1. Hf3Co2Cu3 (P-62m): MS-B86bl volume of the unit cell 120.8 Å³, number of atoms in the cell 8, volume per atom 15.10 Å³
2. orthorhombic Rh10Pt2As3 (Cmmm): r2SCAN volume of the unit cell (Z = 2) 448.8 Å³
3. AgCuSn (Pmc21): r2SCAN volume of the unit cell (6 atoms) 111.5 Å³
4. C12H14N4O6Hg (P-1): r²SCAN+D3(BJ) volume of the unit cell (Z = 1) 356.8 Å³, volume per atom 9.643 Å³
5. tetragonal VTa2B2 (P4/mbm): SCAN volume of the unit cell 115.0 Å³, number of formula units Z 2, volume per atom 11.50 Å³
6. monoclinic Mg2Ge2PSb3 (C2): HSE06 volume of the unit cell 457.6 Å³, number of formula units Z 2
7. tetragonal WMnFeGa (P-42m): r2SCAN volume of the unit cell 199.2 Å³, number of atoms in the cell 16
8. B1 HfN: BLYP volume of the unit cell (Z = 4) 97.54 Å³, volume per atom 12.19 Å³
9. tetragonal NaK2F3 (I4/mmm): LDA volume of the unit cell (12 atoms) 185.5 Å³
10. monoclinic HfGeSi4N8 (Pm): MACE-MPA-0 (machine-learned potential) volume of the unit cell 166.5 Å³, number of formula units Z 1
11. orthorhombic TiMn2B4 (Immm): r2SCAN volume of the unit cell 119.1 Å³, number of atoms in the cell 14, volume per atom 8.510 Å³
12. Sc2Si4O11 (P-1): MACE-MPA-0+D3(BJ) (machine-learned potential) volume of the unit cell 246.3 Å³, number of atoms in the cell 17
13. orthorhombic YTe3 (Cmcm): LAK volume of the unit cell (Z = 4) 519.0 Å³
14. rhombohedral TlAsF6 (R-3m): r2SCAN volume of the unit cell (hexagonal axes, 24 atoms) 373.1 Å³
15. rhombohedral ordered GeS0.5Te0.5 (R-3m): PBE volume of the unit cell (hexagonal axes, 12 atoms) 284.2 Å³
16. orthorhombic In2Ga3P3Se3 (Pmm2): HISS volume of the unit cell 263.5 Å³, number of formula units Z 1, volume per atom 23.95 Å³